Calculated properties

Calculations on B2Be2CaFKO6(11-20) surface (P-31c) (terminated by O over O and O, from the bulk band edges) with hybrid DFT (HSE06) yield a surface ionisation energy of 8.7 eV.

With BEEF-vdW, on RPBE's structures, we obtain for Mg2NiSc(001) surface (I4/mmm) a H adsorption energy (BEEF-vdW) of -0.42 eV, a S adsorption energy (BEEF-vdW) of -3.20 eV and an E_ads(H) − E_ads(S) (BEEF-vdW) of 2.78 eV.